platinum boride PtB (space group Cmcm, #63) | TM | unit cell volume 84.60 Å³ | number of atoms in the cell 8
lanthanum manganese iron germanide LaMnFeGe<sub>2</sub> (space group I-4m2, #119) | r2SCAN meta-GGA | volume of the conventional unit cell (10 atoms) 191.1 Å³ | volume per atom 19.11 Å³
NbSb<sub>2</sub>O<sub>6</sub> (space group Pbca, #61) | r2SCAN meta-GGA | volume of the conventional unit cell (Z = 4) 494.6 Å³ | volume per atom 13.74 Å³
Ru<sub>2</sub>GeSi (space group P2<sub>1</sub>, #4) | SevenNet-l3i5 (machine-learned potential) | unit cell volume 112.4 Å³ | number of formula units Z 2
rubidium indium iodide Rb<sub>4</sub>InI<sub>5</sub> (space group I4, #79) | r2SCAN+rVV10 | unit cell volume 943.4 Å³ | number of atoms in the cell 20 | volume per atom 47.17 Å³
K<sub>2</sub>CdGeSe<sub>3</sub>S (space group P2, #3) | HSE06 hybrid DFT | volume of the conventional unit cell 442.0 Å³ | number of atoms in the cell 16
Ga<sub>4</sub>NP<sub>3</sub> (space group R3m, #160) | r2SCAN meta-GGA | unit cell volume (hexagonal axes, Z = 3) 431.4 Å³
PbMg<sub>4</sub>Te<sub>2</sub>SSe<sub>2</sub> (space group Cm, #8) | PET-OMAD-S (machine-learned potential) | unit cell volume (20 atoms) 468.4 Å³